compound	space group	measured	theory	result
scandium hafnium phosphide Sc5HfP6	C2/m	-	r²SCAN	stiffness matrix element C44 91.1 GPa; stiffness matrix element C55 90.7 GPa; stiffness matrix element C66 77.0 GPa; stiffness matrix element C15 -19.6 GPa; stiffness matrix element C25 19.9 GPa; stiffness matrix element C35 -0.1 GPa
yttrium nickel iodide Y6NiI10	P-1	-	r2SCAN+rVV10	stiffness matrix element C45 0.5 GPa; stiffness matrix element C46 -1.0 GPa; stiffness matrix element C56 -0.3 GPa
zirconium niobium vanadium germanide ZrNbV2Ge2	P4mm	-	r²SCAN	stiffness matrix element C11 206 GPa; stiffness matrix element C12 169 GPa; stiffness matrix element C13 81.6 GPa; stiffness matrix element C33 327 GPa; stiffness matrix element C44 84.0 GPa; stiffness matrix element C66 162 GPa
SrGe2O3S2	P2_1/c	-	r²SCAN	stiffness matrix element C11 65.5 GPa; stiffness matrix element C12 28.7 GPa; stiffness matrix element C13 25.4 GPa; stiffness matrix element C22 69.1 GPa; stiffness matrix element C23 43.5 GPa; stiffness matrix element C33 75.0 GPa
LiYMo2O8 (lithium yttrium double molybdate)	P-1	-	r²SCAN	stiffness matrix element C44 20.7 GPa; stiffness matrix element C55 19.2 GPa; stiffness matrix element C66 31.6 GPa; stiffness matrix element C14 -7.7 GPa; stiffness matrix element C15 -1.4 GPa; stiffness matrix element C16 -0.4 GPa
Ba-Pt-Al compound Ba2Pt7Al12	P-6	-	r²SCAN	stiffness matrix element C11 162 GPa; stiffness matrix element C12 78.1 GPa; stiffness matrix element C13 92.8 GPa; stiffness matrix element C33 196 GPa; stiffness matrix element C44 47.4 GPa
CaGeB2O6	R-3	-	r²SCAN	stiffness matrix element C11 342 GPa; stiffness matrix element C12 97.9 GPa; stiffness matrix element C13 81.6 GPa; stiffness matrix element C33 165 GPa; stiffness matrix element C44 53.7 GPa; stiffness matrix element C14 18.1 GPa
Ti6NS2	C2/m	-	r²SCAN	stiffness matrix element C46 2.3 GPa
Y5Sc4	I4/mmm	-	r²SCAN	stiffness matrix element C11 84.1 GPa; stiffness matrix element C12 14.0 GPa; stiffness matrix element C13 32.7 GPa; stiffness matrix element C33 61.8 GPa; stiffness matrix element C44 36.6 GPa; stiffness matrix element C66 12.3 GPa
yttrium nickel silicide YNiSi2	Cmcm	-	r²SCAN	stiffness matrix element C44 92.5 GPa; stiffness matrix element C55 73.4 GPa; stiffness matrix element C66 82.7 GPa
Ir-In-Al compound Ir5InAl4	P4/mmm	-	r²SCAN	stiffness matrix element C11 412 GPa; stiffness matrix element C12 132 GPa; stiffness matrix element C13 168 GPa; stiffness matrix element C33 343 GPa; stiffness matrix element C44 105 GPa; stiffness matrix element C66 121 GPa
iron phosphide Fe7P4	P-6m2	-	r²SCAN	stiffness matrix element C11 276 GPa; stiffness matrix element C12 91.1 GPa; stiffness matrix element C13 107 GPa; stiffness matrix element C33 265 GPa; stiffness matrix element C44 90.3 GPa
LaSbO4	C2/c	-	r²SCAN	stiffness matrix element C46 -11.3 GPa
α-V2O5	Pmmn	-	r2SCAN+rVV10	stiffness matrix element C11 270 GPa; stiffness matrix element C12 131 GPa; stiffness matrix element C13 41.6 GPa; stiffness matrix element C22 221 GPa; stiffness matrix element C23 56.7 GPa; stiffness matrix element C33 48.5 GPa
Ca-Au-Zn-Ga compound CaAuZn2Ga	Imm2	-	r²SCAN	stiffness matrix element C44 27.8 GPa; stiffness matrix element C55 25.5 GPa; stiffness matrix element C66 24.3 GPa
zinc-blende cadmium(II) telluride	-	C11 = 55.7 GPa (zincblende, 77 K), C12 = 36.81 GPa (zincblende, 298 K), C44 = 20.18 GPa (293 K)	r2SCAN+rVV10	stiffness matrix element C11 53.1 GPa; stiffness matrix element C12 37.1 GPa; stiffness matrix element C44 19.4 GPa
bismuth oxide Bi13O20	I23	-	r²SCAN	stiffness matrix element C11 122 GPa; stiffness matrix element C12 24.9 GPa; stiffness matrix element C44 25.1 GPa
C2H10As2N2O4	C2/c	-	r2SCAN+rVV10	stiffness matrix element C44 8.5 GPa; stiffness matrix element C55 6.0 GPa; stiffness matrix element C66 9.2 GPa; stiffness matrix element C15 0.2 GPa; stiffness matrix element C25 1.9 GPa; stiffness matrix element C35 3.0 GPa
C16H24Cl2N2O4	P-1	-	r2SCAN+rVV10	stiffness matrix element C24 6.5 GPa; stiffness matrix element C25 -1.7 GPa; stiffness matrix element C26 -2.5 GPa; stiffness matrix element C34 9.2 GPa; stiffness matrix element C35 3.8 GPa; stiffness matrix element C36 -1.0 GPa
CuMoO4	P-1	-	r²SCAN	stiffness matrix element C44 45.2 GPa; stiffness matrix element C55 32.6 GPa; stiffness matrix element C66 43.4 GPa; stiffness matrix element C14 -4.9 GPa; stiffness matrix element C15 13.3 GPa; stiffness matrix element C16 10.7 GPa
magnesium rhodium germanide Mg2RhGe2	C2/m	-	r²SCAN	stiffness matrix element C11 145 GPa; stiffness matrix element C12 57.2 GPa; stiffness matrix element C13 82.3 GPa; stiffness matrix element C22 136 GPa; stiffness matrix element C23 68.3 GPa; stiffness matrix element C33 115 GPa
RuPd4Zn5	Pmmm	-	r²SCAN	stiffness matrix element C11 247 GPa; stiffness matrix element C12 152 GPa; stiffness matrix element C13 118 GPa; stiffness matrix element C22 186 GPa; stiffness matrix element C23 153 GPa; stiffness matrix element C33 233 GPa
strontium yttrium manganese sulfide SrYMnS4	P-1	-	r²SCAN	stiffness matrix element C44 32.9 GPa; stiffness matrix element C55 27.2 GPa; stiffness matrix element C66 18.8 GPa; stiffness matrix element C14 -5.1 GPa; stiffness matrix element C15 4.7 GPa; stiffness matrix element C16 -0.6 GPa
Mg2Y3Sb3O14	R-3m	-	r²SCAN	stiffness matrix element C11 306 GPa; stiffness matrix element C12 101 GPa; stiffness matrix element C13 110 GPa; stiffness matrix element C33 308 GPa; stiffness matrix element C44 110 GPa; stiffness matrix element C14 -6.8 GPa